Compound; Symmetry; Method; Result; measured
yttrium orthoferrite (YFeO3); P6_3cm; r2SCAN+U; "crystallographic density D_x 5.11 g/cc; formation energy ΔE_cp relative to the most competing phases 25 meV per atom"; YFeO3 (perovskite, Pnma): density 5.667 g/cm³ (from unit-cell volume)
NaBaAs; P6_3mc; r2SCAN+rVV10; "crystallographic density D_x 4.38 g/cc; formation energy ΔE_cp relative to the most competing phases 50 meV per atom; crystal binding energy relative to isolated atoms 3.17 eV atom⁻¹"; -
Zr2TiI6; P2_1/m; r2SCAN+rVV10; "crystallographic density D_x 5.68 g/cc; formation energy ΔE_cp relative to the most competing phases 26 meV per atom; crystal binding energy relative to isolated atoms 3.82 eV atom⁻¹"; -
gamma-manganese oxyhydroxide; -; r²SCAN; "crystallographic density D_x 4.32 g/cc; crystal binding energy relative to isolated atoms 4.52 eV atom⁻¹"; density 4.33 g/cm³ (manganite, given as specific gravity)